Computed values

r²SCAN gives BaRhAl$_2$ [Pnma] a ΔE$_{hull}$ of 133 meV/atom, a cohesive energy of 4.25 eV/atom, a density of states at the Fermi level of 0.65 per eV per atom, a γ$_{bare}$ of 6.12 mJ/(mol K²) and a density of 5.37 g/cm3.
r²SCAN gives CuAgAu$_3$ [C2/m] a ΔE$_{hull}$ of 55 meV/atom, a cohesive energy of 3.41 eV/atom, a density of states at the Fermi level of 0.29 per eV per atom, a γ$_{bare}$ of 3.35 mJ/(mol K²), a density of 15.28 g/cm3 and a formation energy per atom including spin-orbit coupling of -0.011 eV/atom.